Simulation summary

LaYO2Te(100) slab (I4mm, tetragonal), 8.0-Å-thick slab by DFT-HSE06 -> calculated band gap 1.81 eV
C15H14N4O (P-1, triclinic) by DFT-HSE06 -> calculated band gap 4.44 eV
Ge4N4SO (Cm) by DFT-HSE06 -> calculated band gap 4.15 eV
Zr2Se2S (C2/c, monoclinic) by DFT-HSE06 -> calculated band gap 0.00 eV